Simulation summary

Crystal; Space group; Theory; Result
CaMg2Ag; Cmcm, No. 63; DFT-r2SCAN; density of states at the Fermi energy 0.50 per eV per atom
PbCl4; C2/c; r²SCAN+rVV10; "E above hull 109 meV per atom; cohesive energy Ec 2.52 eV/atom; volumetric mass density 3.93 g/cc; SOC-corrected formation energy -0.818 eV/atom"